Calculated properties

1. TlDy15O23(O2) (No. 1): derived from HSE06, and from the study of self-trapping (r2SCAN, with the carrier's self-interaction removed), with any spin-orbit correction (remark: 4f levels left out) theoretical band gap, with any spin-orbit shift, less the depth of the self-trapped hole's level 1.70 eV